Computed values

## tetragonal magnesium ruthenium silicide Mg₂Ru₂Si in P4/mbm, #127
r²SCAN results
total magnetic moment per formula unit: 0.00 μB

## orthorhombic FePd₂ intermetallic in Pnma, #62
r2SCAN-L results
total magnetic moment per formula unit: 3.82 μB

## trigonal CCr₃N₅Ti₃ in P3m1, #156
r²SCAN results
remark: another spin order may be lower
total magnetic moment: 8.34 μB per formula unit

## Cd2Si2AsP3 in P-4
r2SCAN+rVV10 results
total spin moment: 0.00 μB per formula unit

## trigonal La₁₄Co₃Au₆ intermetallic in P3m1, #156
r²SCAN results
total spin moment per formula unit: 0.22 μB

## monoclinic GeMg₂Se₂Te₂ in C2, #5
r2SCAN+rVV10 results
magnetic moment: 0.00 μB per formula unit

## orthorhombic cadmium niobium vanadium oxide Cd₂NbVO₇ in Ima2, #46
r²SCAN results
net moment: 0.00 μB/formula unit

## hexagonal titanium indium boride Ti₇In₂B₁₂ in P6̄m2, #187
r²SCAN results
total spin moment: 0.00 μB/formula unit

## monoclinic palladium aluminate (PdAl₂O₄) in C2/m, #12
r²SCAN results
net magnetic moment: 0.00 μB per formula unit

## cubic rubidium lead tribromide in Pm3̄m, #221
HSEsol results
magnetic moment: 0.00 μB per formula unit

## tetragonal NiPt₂Zn intermetallic in P4/mmm, #123
r²SCAN results
total spin moment: 1.22 μB per formula unit

## Hf3V2Se10 in P-3m1
LDA results
remark: another spin order may be lower
total spin moment: 2.12 μB/formula unit

## tetragonal B₂BaCu₂O₆ in I4̄2m, #121
r2SCAN+U results
net moment per formula unit: 0.00 μB

## SrAl2Se4 in Fddd
r²SCAN results
total spin moment per formula unit: 0.00 μB

## monoclinic CoMnNi₄ intermetallic in Pm, #6
PBEsol results
remark: another spin order may be lower
magnetic moment: 6.69 μB per formula unit

## Ni3Zn in Pm-3m
r²SCAN results
total moment μ_tot: 1.46 μB per formula unit